First-principles data

crystal; symmetry; theory; result
tetragonal GaS (gallium(II) sulfide); I4/mmm; LDA; "volume of the conventional unit cell (Z = 4) 137.7 Å³; volume per atom 17.21 Å³"
tetragonal Li4AsCl; I41/a; r2SCAN; volume of the conventional unit cell (Z = 4) 454.8 Å³
cubic Ag2ZnI4 (silver tetraiodozincate); Fd-3m; r2SCAN; volume of the conventional unit cell (56 atoms) 1822 Å³
monoclinic Au2Ag2Sn; C2/c; HSE06; "volume of the conventional unit cell (Z = 4) 373.3 Å³; volume per atom 18.66 Å³"
BeMgZn2Te4; P-42m; MACE-MPA-0 (machine-learned potential); "volume of the conventional unit cell 232.9 Å³; number of atoms in the cell 8; volume per atom 29.11 Å³"
monoclinic Na7Mg8CdOF23; Pm; r2SCAN+rVV10; "volume of the conventional unit cell (Z = 1) 439.2 Å³; volume per atom 10.98 Å³"
ZnBr2; P-3m1; rVV10; "volume of the conventional unit cell 77.21 Å³; number of formula units Z 1"
monoclinic CsLiH4SO5; Cm; PET-OMat-S+D3(BJ) (machine-learned potential); volume of the conventional unit cell (24 atoms) 300.2 Å³
orthorhombic ZnSiN2; Pna21; SevenNet-0 (machine-learned potential); "volume of the conventional unit cell 169.4 Å³; number of formula units Z 4"
tetragonal MgAg2SnSe4; I-4; PBEsol; volume of the conventional unit cell (16 atoms) 427.0 Å³
hexagonal RaPt5; P6/mmm; r2SCAN; "volume of the conventional unit cell 119.0 Å³; number of atoms in the cell 6"
cubic Ni6MnSe8; Fm-3m; LDA; "volume of the conventional unit cell 919.1 Å³; number of atoms in the cell 60"
hexagonal ZrTiCSe; P-6m2; LAK; "volume of the conventional unit cell 123.2 Å³; number of formula units Z 2; volume per atom 15.40 Å³"
1T-hafnium disulphide; P-3m1; r2SCAN+D3(BJ); "volume of the conventional unit cell 67.05 Å³; number of atoms in the cell 3"
tetragonal In2Rh; I4/mcm; PBEsol; volume of the conventional unit cell (Z = 4) 233.2 Å³
orthorhombic La2TiO5; Cmcm; r2SCAN+rVV10; "volume of the conventional unit cell 522.4 Å³; number of formula units Z 4"